Computed values

Calculations on FeAsO4 (I-4) with r2SCAN+U yield a magnetic moment of 0.00 μB per formula unit. With r2SCAN+rVV10, we obtain for trigonal Al1 Ca1 Na1 O6 Te1 (#149) a magnetic moment of 0.00 μB per formula unit. With r2SCAN+rVV10, we obtain for orthorhombic Sc2 Se2 Te1 (#71) a magnetic moment of 0.00 μB per formula unit. With r²SCAN, we obtain for ScTiGa (P4/nmm) a magnetic moment of 0.87 μB per formula unit. Calculations on monoclinic Al2 Am1 O6 Pu1 (#8) with r²SCAN yield a magnetic moment of 11.0 μB per formula unit. Calculations on orthorhombic F6 Hg1 Rb1 Sc1 (#38) with r2SCAN+rVV10 yield a magnetic moment of 0.00 μB per formula unit. Calculations on orthorhombic Y3Ge5 with r²SCAN yield a magnetic moment of 0.00 μB per formula unit. With r2SCAN+rVV10, we obtain for orthorhombic Al2 As2 Cs2 O7 (#44) a magnetic moment of 0.00 μB per formula unit. Calculations on CaAcIn (P63/mmc) with r²SCAN yield a magnetic moment of 0.00 μB per formula unit. Calculations on BaCd2O3 (Pmmn) with r²SCAN yield a magnetic moment of 0.00 μB per formula unit. Calculations on cubic Al12 Fe1 (#204) with r²SCAN yield a magnetic moment of 0.00 μB per formula unit. Calculations on monoclinic Al4 N2 O3 (#9) with r²SCAN yield a magnetic moment of 0.00 μB per formula unit.